r2SCAN gives hexagonal Ti$_4$C$_2$AsP (space group No. 187) a unit-cell volume (8 atoms) of 103.5 Å³.
r2SCAN+U predicts that rhombohedral Ni$_3$MnO$_6$ (space group No. 146) has a conventional cell volume (hexagonal axes, 30 atoms) of 278.4 Å³ and a volume per atom of 9.280 Å³.
SevenNet-l3i5 (machine-learned potential) gives Zr3VO8 (space group Pm-3m) a unit cell volume of 130.7 Å³, a number of atoms in the cell of 12 and a volume per atom of 10.89 Å³.
TM gives tetragonal IrNiSi (space group No. 129) a conventional cell volume of 72.92 Å³, a number of atoms in the cell of 6 and a volume per atom of 12.15 Å³.
HSE06+D3(BJ) predicts that MoReS2Te2 (space group Cm) has a unit cell volume of 474.4 Å³ and a number of atoms in the cell of 24.
r2SCAN predicts that rhombohedral BaSnO$_3$ (barium tin oxide) (space group No. 148) has a conventional cell volume (hexagonal axes) of 486.6 Å³ and a number of atoms in the cell of 30.
r2SCAN gives tetragonal CeCr$_2$Si$_2$C (space group No. 123) a unit-cell volume of 85.62 Å³, a number of atoms in the cell of 6 and a volume per atom of 14.27 Å³.
r2SCAN+rVV10 gives cubic K$_2$TlBiSe$_3$ (space group No. 198) a volume of the unit cell (Z = 4) of 884.5 Å³.
PBEsol gives tetragonal TlHBr$_2$ (space group No. 140) a cell volume V (16 atoms) of 427.4 Å³ and a volume per atom of 26.71 Å³.
PBEsol predicts that monoclinic Ca$_2$MnN$_2$ (space group No. 12) (remark: not the ground state) has a cell volume V (Z = 4) of 296.0 Å³.
r2SCAN gives hexagonal KBH$_4$ (potassium tetrahydroborate) (space group No. 186) a cell volume (Z = 4) of 332.4 Å³ and a volume per atom of 13.85 Å³.
r2SCAN+rVV10 predicts that CdI2-type platinum(IV) selenide (remark: doubtful: it relaxed to a cell whose proportions differ from the given one's by over 8%) has a volume of the unit cell (3 atoms) of 63.72 Å³.
r2SCAN+rVV10 gives hexagonal WRh$_3$ (space group No. 194) a volume of the unit cell (8 atoms) of 111.5 Å³.
r2SCAN gives triclinic GaHf$_2$O$_4$ (space group No. 1) a volume of the conventional unit cell (77 atoms) of 967.1 Å³.
PBEsol predicts that tetragonal TaZr$_3$CN$_3$ (space group No. 99) has a cell volume V (Z = 1) of 93.13 Å³ and a volume per atom of 11.64 Å³.
r2SCAN+rVV10 predicts that orthorhombic C$_8$H$_{12}$FeN$_2$O$_4$S (space group No. 26) has a unit cell volume (Z = 2) of 504.0 Å³.
HSE06 gives CsInHfF6 (space group P3m1) a cell volume V of 177.8 Å³ and a number of formula units Z of 1.
MACE-MPA-0 (machine-learned potential) predicts that trigonal GaAlAsSb (space group No. 156) has a volume of the unit cell (8 atoms) of 212.7 Å³.
r2SCAN+rVV10 predicts that In3BrCl5 (space group Cmmm) has a cell volume V of 1112 Å³, a number of formula units Z of 4 and a volume per atom of 30.90 Å³.
HSE06 predicts that rhombohedral Zn$_3$TeO$_6$ (trizinc tellurate) (space group No. 148) has a volume of the unit cell (hexagonal axes, Z = 6) of 676.8 Å³.
r2SCAN+rVV10 gives rhombohedral ZnPtF$_6$ (space group No. 148) a conventional cell volume (hexagonal axes, 24 atoms) of 285.1 Å³.
PET-MAD-S 1.6 (machine-learned potential) predicts that tetragonal ordered AlP$_{0.5}$Sb$_{0.5}$ (space group No. 115) has a volume of the unit cell of 98.89 Å³ and a number of atoms in the cell of 4.
MACE-MPA-0 (machine-learned potential) predicts that cubic Pb$_2$NbZrO$_6$ (space group No. 225) has a unit-cell volume (Z = 4) of 573.4 Å³ and a volume per atom of 14.34 Å³.
r2SCAN predicts that tetragonal Au$_7$Cu (space group No. 139) has a volume of the unit cell (Z = 2) of 269.7 Å³.
r2SCAN predicts that cubic Zn$_3$BeSe$_4$ (space group No. 215) has a unit cell volume (8 atoms) of 170.1 Å³.
r2SCAN+rVV10 predicts that monoclinic RbSbS$_2$ (space group No. 15) has a unit cell volume of 505.6 Å³ and a number of formula units Z of 4.
rev-vdW-DF2 gives tetragonal RhNi$_2$AgAl$_4$ (space group No. 123) a cell volume V of 107.2 Å³, a number of atoms in the cell of 8 and a volume per atom of 13.40 Å³.
r2SCAN+rVV10 gives triclinic Tl$_2$HgPaBr$_6$ (space group No. 1) a unit cell volume of 360.3 Å³, a number of formula units Z of 1 and a volume per atom of 36.03 Å³.
MACE-MPA-0 (machine-learned potential) gives Ba3CaO4 (space group Cmmm) a unit-cell volume (16 atoms) of 318.5 Å³.
vdW-DF3-opt2 predicts that C14 GdRu$_2$ has a unit cell volume of 212.0 Å³ and a number of formula units Z of 4.
PET-OMat-S (machine-learned potential) gives orthorhombic tritantalum pentanitride a unit cell volume of 416.5 Å³, a number of formula units Z of 4 and a volume per atom of 13.02 Å³.
r2SCAN+rVV10 gives Mn6SiGeC2 (space group I-42m) a unit-cell volume of 227.4 Å³, a number of formula units Z of 2 and a volume per atom of 11.37 Å³.